Computed values

compound	symmetry	functional	cell volume (28 atoms) [Å³]
Sr4In2C	I41/amd	MACE-MPA-0 (machine-learned potential)	891.3